Ag2 Ba4 Pd1 (C2/m) was studied in DFT-r2SCAN, where its formation energy relative to the convex hull equals 30 meV atom⁻¹, its cohesion energy equals 2.89 eV atom⁻¹, its DOS at E_F equals 0.60 per eV per atom, its unrenormalised electronic heat capacity coefficient equals 9.87 mJ/(mol K²) and its ρ equals 5.11 g/cm3.